First-principles data

crystal & symmetry & functional & result \\
\hline
Sr2In2O5 & Pbcm & DFT-HSE06 & cell volume 558.7 Å³; number of atoms in the cell 36 \\
MoSSe & Cm, #8 & rev-vdW-DF2 & cell volume (18 atoms) 345.5 Å³; volume per atom 19.20 Å³ \\
rock-salt InP & Fm-3m & DFT-PBEsol & cell volume 162.7 Å³; number of formula units Z 4 \\
InSeS & Cm, #8 & rVV10 & cell volume (Z = 4) 304.1 Å³ \\
Mg2PtAu & Fm-3m & DFT-r2SCAN & cell volume (Z = 4) 263.0 Å³ \\
NpPd₂Si₂ & I4/mmm, #139 & DFT-r2SCAN & cell volume 172.8 Å³; number of formula units Z 2 \\
1T-HfSe2 & P-3m1 & vdW-DF-C09 & cell volume 73.12 Å³; number of formula units Z 1 \\
Ti4B2N & C2/m & DFT-PBEsol & cell volume (Z = 2) 155.5 Å³ \\